SrRuO3 (space group Imma) | PBEsol | unit cell volume (Z = 4) 238.9 Å³
tetranickel nitride (space group P-43m, #215) | PET-OMat-S (machine-learned potential) | cell volume (5 atoms) 53.50 Å³
ordered Cs0.5Rb0.5CdBr0.5Cl2.5 (space group Pmc21, #26) | r2SCAN+rVV10 | cell volume (20 atoms) 573.2 Å³
Mn2AlAs (space group P21) | PBE | cell volume V 107.0 Å³ | number of formula units Z 2
ordered Hf1.5Zr0.5CN (space group Cmmm, #65) | LDA | unit cell volume 187.0 Å³ | number of atoms in the cell 16
GaSc3N4 (space group P-6m2) | PET-MAD-S 1.6 (machine-learned potential) | unit cell volume 102.3 Å³ | number of formula units Z 1
BaPd2Sb2 (space group P4/mmm, #123) | PBEsol | conventional cell volume 123.3 Å³ | number of atoms in the cell 5
SrCu2Sb2 (space group P4/nmm) | r2SCAN+rVV10 | unit cell volume 220.8 Å³ | number of formula units Z 2